First-principles data

formula, space group, theory, result
Hf1 O6 S2 Sn1 Zr2, Fmm2, PBEsol, conventional cell volume 693.8 Å³; number of formula units Z 4
Cu2PdZn4 intermetallic, I4/mmm, optB86b-vdW, volume of the unit cell (Z = 2) 205.6 Å³
Nb2VMn6 intermetallic, Cm, r2SCAN, volume of the unit cell 514.4 Å³; number of atoms in the cell 36
Sb1 Se1 Te1, C2/m, r2SCAN, cell volume (Z = 4) 380.6 Å³
strontium lead titanium oxide (SrPbTi2O6), Amm2, r2SCAN, conventional cell volume (Z = 2) 248.0 Å³
Ag3AuSn4 intermetallic, Cmce, PBEsol, conventional cell volume (32 atoms) 719.1 Å³; volume per atom 22.47 Å³
Pt2CuAl intermetallic, P4/mmm, r2SCAN, volume of the conventional unit cell 55.02 Å³; number of atoms in the cell 4
thallium magnesium trichloride (TlMgCl3), Pnma, r2SCAN+rVV10, unit cell volume (Z = 4) 481.4 Å³
BaAu2Cu3 intermetallic, P6/mmm, PBEsol, conventional cell volume 110.9 Å³; number of formula units Z 1
Br3 Cl1 Na2 Pd1, Amm2, SevenNet-l3i5 (machine-learned potential), unit cell volume (Z = 2) 396.5 Å³
orthorhombic lithium aluminum hexafluoride, -, r2SCAN0, cell volume V 366.8 Å³; number of formula units Z 4; volume per atom 9.170 Å³
monoclinic tungstia, P21/c, PBE, cell volume 457.3 Å³; number of formula units Z 8
δ-NbNi3, -, MS-PBEl, volume of the conventional unit cell 96.01 Å³; number of atoms in the cell 8; volume per atom 12.00 Å³
BST 50/50 (BaSrTi2O6), P4/mmm, PBE, volume of the unit cell 126.7 Å³; number of atoms in the cell 10
strontium vanadium nitride (Sr2VN3), C2/c, r2SCAN, unit cell volume 770.4 Å³; number of atoms in the cell 48; volume per atom 16.05 Å³
strontium carbonate (SrCO3), R3m, PBEsol, "volume of the conventional unit cell (hexagonal axes, 15 atoms) 189.8 Å³"